Computed values

Al5AsO12SiSr4 (I-4) | r²SCAN | magnetic moment: 0.00 μB per formula unit
MgBe2P2 (P-3m1) | SCAN | net moment per formula unit: 0.00 μB
B27N25O9Ti3 (P1) | r²SCAN | total magnetic moment: 0.00 μB/formula unit
Pb2FeTaO6 (P4/mmm) | r²SCAN (remark: not the ground state) | total magnetic moment per formula unit: 4.84 μB
H2NaPd (P4/mmm) | r²SCAN | total spin moment: 0.00 μB per formula unit
Al7Y6 (R-3m) | r²SCAN | magnetic moment: 1.23 μB per formula unit
Ce2OsPt (Amm2) | r²SCAN (remark: the magnetic order is undecided) | net moment: 0.00 μB/formula unit
CaNiP2Ru (I-4m2) | r²SCAN | magnetic moment: 0.00 μB/formula unit
CuPbS3Y (Pnma) | r2SCAN+rVV10 | net moment per formula unit: 0.00 μB
CsCl-type caesium fluoride (Pm-3m) | r2SCAN+rVV10 | total spin moment: 0.00 μB per formula unit
H2Mn2O6S (C2/c) | r2SCAN+U+rVV10 | total magnetization per formula unit: 0.00 Bohr magnetons
Na3RhO4 (P2/c) | r²SCAN | total spin moment: 0.00 μB/formula unit
As23MoSe24Te24 (P1) | r2SCAN+rVV10 | total spin moment: 0.00 μB/formula unit
O12P3SbV2 (C2/c) | r2SCAN+U | net moment: 0.00 μB/formula unit
Al2N3Zr (R3m) | r²SCAN | total spin moment: 0.00 μB per formula unit
Co3Ga4Mn (P4/mmm) | HSE06 | total magnetic moment: 5.25 μB/formula unit
Al2Ga2Mn3 (C2/m) | r²SCAN | magnetic moment: 0.00 μB/formula unit
VSnO2 (R-3m) | r²SCAN (remark: other calculations of this phase find no net moment) | magnetic moment: 1.98 μB per formula unit
BiFe2O6Ti (R3) | PBEsol (remark: not the ground state) | magnetic moment: 9.0 μB per formula unit
LiCuV2O6 (C2/c) | PBE+U | total magnetization per formula unit: 0.00 Bohr magnetons
La3Sb5Zr (P6_3/mcm) | r2SCAN+rVV10 | total spin moment per formula unit: 0.00 μB
Ac3FeGa2O9 (P-3m1) | r2SCAN+U | magnetic moment per formula unit: 0.00 μB
Cu3Ni5Ru (Imm2) | r²SCAN (remark: another spin order may be lower) | total spin moment: 5.11 μB per formula unit
Fe3Co4Ni5 (Pmmm) | PBE (remark: another spin order may be lower) | magnetic moment per formula unit: 17.90 μB
AuNaTe3U (Cmcm) | r2SCAN+rVV10 | magnetic moment per formula unit: 0.00 μB
Bi2Sr9Te6 (P-4m2) | r2SCAN+rVV10 | total moment μ_tot: 0.00 μB per formula unit
F6MnPd (R-3) | r2SCAN+rVV10 | total magnetization per formula unit: 1.00 Bohr magnetons
CdK2O2 (I4/mmm) | r2SCAN+rVV10 | total magnetic moment per formula unit: 0.00 μB
Al9P (Cmcm) | r²SCAN | total magnetic moment per formula unit: 0.00 μB
CaF5Ti (C2/c) | PBEsol+SOC | magnetic moment: 1.00 μB per formula unit
CaZnF4 (I41/a) | HSE06 | magnetic moment: 0.00 μB per formula unit
Mn2P2Sr (Fmmm) | TASK (remark: another spin order may be lower) | net moment: 6.10 μB/formula unit